Computed values

[DFT-r2SCAN] Zr5Pb3Sb [P6_3/mcm, hexagonal]: flat-surface solar absorptance = 48 %, Q_LSP (−ε′/ε″) at 300 nm = 0.00, spectral reflectance at 300 nm = 49 %, luminous transmittance in daylight (10 nm film) = 29 %, 300 nm reflectivity contrast between light polarizations = 3 points, ratio of the two largest principal plasma energies (smaller/larger) = 0.57
[DFT-r2SCAN] BaCu2Al [R-3m]: flat-surface solar absorptance = 39 %, Q_LSP (−ε′/ε″) at 633 nm = 0.97, spectral reflectance at 633 nm = 67 %, luminous transmittance in daylight (10 nm film) = 50 %